Simulation summary

Q: What does GGA-PBEsol give for Co5Ni4 (I4/mmm)?
A: The unit cell volume is 186.3 Å³, the number of formula units Z is 2 and the volume per atom is 10.35 Å³.

Q: What does r²SCAN give for alpha-NiS (P63/mmc)?
A: The unit cell volume (4 atoms) is 56.16 Å³ and the volume per atom is 14.04 Å³.

Q: What does GGA-PBEsol give for InScSe3 (P21/m)?
A: The unit cell volume is 244.4 Å³ and the number of formula units Z is 2.

Q: What does r2SCAN+rVV10 give for Cu2LiSc2 (I4/mmm)?
A: The unit cell volume is 173.1 Å³ and the number of atoms in the cell is 10.

Q: What does GGA-PBEsol give for Hg3BeSe3Te (Amm2)?
A: The unit cell volume is 431.9 Å³ and the number of atoms in the cell is 16.

Task: estimate the r²SCAN result for LiLaSTe (P3m1).
Answer: unit cell volume (4 atoms) 118.7 Å³ and volume per atom 29.68 Å³

Q: What does r²SCAN give for AuPdCs2O4 (Amm2)?
A: The unit cell volume (16 atoms) is 390.1 Å³.

Task: estimate the GGA-PBEsol result for Y5NbMo2O16 (P2/c).
Answer: unit cell volume (Z = 2) 592.3 Å³

Q: What does rev-vdW-DF2 give for Bi8Te9 (R-3m)?
A: The unit cell volume (hexagonal axes, 51 atoms) is 1846 Å³.

Task: estimate the r2SCAN+rVV10 result for CrSb2 (Pnn2).
Answer: unit cell volume 138.9 Å³, number of formula units Z 2 and volume per atom 23.16 Å³

Task: estimate the GGA-PBE result for MgTi10H8 (R-3m).
Answer: unit cell volume (hexagonal axes) 609.9 Å³ and number of atoms in the cell 57

Task: estimate the r²SCAN result for Ni2CuAl3 (P4/mmm).
Answer: unit cell volume (6 atoms) 72.54 Å³

Q: What does GGA-PBEsol give for WLi2NaO4 (I-42m)?
A: The unit cell volume is 190.1 Å³ and the number of formula units Z is 2.

Task: estimate the GGA-PBEsol result for CrMo3Zr2 (R-3m).
Answer: unit cell volume (hexagonal axes) 306.2 Å³ and number of formula units Z 3

Q: What does r²SCAN give for CaHfGa (P4/nmm)?
A: The unit cell volume is 150.8 Å³ and the number of atoms in the cell is 6.

Task: estimate the PBE+U result for MnHf9O20 (C2/m).
Answer: unit cell volume (Z = 2) 744.0 Å³

Task: estimate the SevenNet-l3i5 (machine-learned potential) result for Al2InSb3 (C2).
Answer: unit cell volume 772.4 Å³, number of atoms in the cell 24 and volume per atom 32.19 Å³

Q: What does r²SCAN give for Ag2CaSrO4 (P-1)?
A: The unit cell volume is 115.3 Å³, the number of formula units Z is 1 and the volume per atom is 14.41 Å³.

Q: What does PET-OMat-S (machine-learned potential) give for Al2InP2As (P3m1)?
A: The unit cell volume (6 atoms) is 140.9 Å³ and the volume per atom is 23.48 Å³.

Task: estimate the r²SCAN result for LiCa2AgAs2 (Pmc21).
Answer: unit cell volume 252.6 Å³, number of formula units Z 2 and volume per atom 21.05 Å³

Task: estimate the r2SCAN+D3(BJ) result for In4SSe3Te2 (R3m).
Answer: unit cell volume (hexagonal axes, 30 atoms) 801.4 Å³

Task: estimate the GGA-PBEsol result for Zn2MgSe2Te (Cm).
Answer: unit cell volume 305.8 Å³, number of formula units Z 2 and volume per atom 25.49 Å³

Task: estimate the vdW-DF-cx result for CdCN2 (R-3m).
Answer: unit cell volume (hexagonal axes) 158.8 Å³ and number of formula units Z 3

Q: What does r2SCAN+rVV10 give for TlLi3Cl6 (P-31c)?
A: The unit cell volume (Z = 2) is 421.8 Å³ and the volume per atom is 21.09 Å³.